First-principles data

Calculations on triclinic Ag2BaSiS3Se (P1, no. 1) with optB88-vdW yield a unit cell volume (Z = 1) of 196.2 Å³ and a volume per atom of 24.53 Å³.
With GGA-PBE, we obtain for tetragonal InLiTe2 (P-4m2, no. 115) a unit cell volume of 135.2 Å³ and a number of formula units Z of 1.